Calculated properties

| Compound | Space group | Functional | Result |
|---|---|---|---|
| MoGeC2 | P3m1 | r²SCAN+SOC | cell volume 98.80 Å³; number of formula units Z 2 |
| L12 ScRh3 | - | PBEsol | cell volume 58.00 Å³; number of formula units Z 1 |
| cadmium diarsenide (CdAs2) | I4122 | r²SCAN+rVV10 | cell volume (12 atoms) 298.7 Å³ |
| Pb3SSeTe | I4mm | PET-OMat-S (machine-learned potential) | cell volume (Z = 2) 376.3 Å³; volume per atom 31.36 Å³ |
| LiCo3O5 | Cm | r²SCAN+U | cell volume 157.0 Å³; number of atoms in the cell 18 |
| CaCdO2 | Pnma | HSE06 | cell volume 219.5 Å³; number of atoms in the cell 16 |
| SnSe | P63mc | r²SCAN+rVV10 | cell volume 134.2 Å³; number of formula units Z 2; volume per atom 33.54 Å³ |
| BaAg(SeO4)2 | P-1 | r²SCAN | cell volume 176.6 Å³; number of formula units Z 1; volume per atom 14.72 Å³ |